K$_2$LiCu$_2$Cl$_6$ (C2/m) by r2SCAN+U+rVV10 -> magnetic moment 0.1 μB per atom
chalcopyrite ZnSnSb$_2$, p-type transport by r2SCAN+SOC (remark: The undoped crystal's own electrons and holes change the coefficient by 10 μV/K or more up to 10¹⁸ per cm³ at 300 K, up to 10¹⁹ at 600 K and up to 10²⁰ at 900 K, and the second set's often at heavier doping and lower temperature too. Those values, of which some even have their sign reversed, hang on the gap, and on giving electrons and holes the same relaxation time. r2SCAN usually makes a gap too narrow) -> Seebeck coefficient at 900 K (doping 1e+18 per cm³) -98 μV/K, Seebeck coefficient at 900 K (doping 1e+19 per cm³) -8 μV/K, Seebeck coefficient at 900 K (doping 1e+20 per cm³) 159 μV/K
Nb$_{10}$Ge$_7$ (P$\bar{3}$1m) by HSE06 -> density of states within about 0.4 eV of the Fermi level 0.413 states/eV per atom
Cu$_{15}$Fe$_3$Sc$_{15}$GaAlTiO$_{38}$N (P3) by r2SCAN+U -> formation energy -2.5 eV per atom
C16H13F6N5O (P1) by HSE06 -> calculated least direct gap 5.14 eV, calculated band gap with spin-orbit coupling 4.88 eV
La$_2$Mg$_3$Co$_2$Al (Cm) by r²SCAN -> unscreened plasma energy of free electrons 3.09 eV, least unscreened plasma energy over polarisations 2.71 eV, lowest plasmon 12.02 eV, sunlight absorbed by an opaque piece 44 %, daylight through a 10 nm film 23 %, width of hyperbolic range 0.00 eV
ZrTa$_2$NbN$_4$ (11$\bar{2}$0) surface (P$\bar{6}$m2), 4.5 Å film by PBEsol -> work function 4.0 eV
ordered In$_{0.5}$Ga$_{0.5}$P (R3m), on the lattice of InGaAs2 by r²SCAN -> lowest optical phonon at the zone centre (negative if imaginary) 52.38 cm⁻¹
silicon carbide (100) (F$\bar{4}$3m)/tetragonal AgYTe$_2$(001) junction by r2SCAN+rVV10 -> shortest distance across 2.15 Å
strontianite (SrCO$_3$), at 600 K by r²SCAN -> cubic forces at classical thermal displacements percent of harmonic 19, four phonon percent of heat carrying phonons scattering 22
Li$_4$Ag$_4$Au (I4/mmm) by r²SCAN -> bulk modulus 60 GPa
ZnN$_6$ (C2) by HSE06 -> calculated band gap 5.0 eV
Y$_2$RhIr (P4/mmm) by r²SCAN -> site moments (Ir) 0.23 μB
ordered Mg$_{0.75}$Hg$_{0.25}$Te (100) surface (P$\bar{4}$3m), terminated by half a plane of Mg, with 2 Te beneath by r2SCAN+rVV10 -> calculated gap at face 1.05 eV
LaNiH$_4$ (100) surface (Cmcm), no spin by r²SCAN -> work function 2.7 eV
SrAu$_2$In$_5$ (Immm) by r²SCAN -> bulk modulus 59 GPa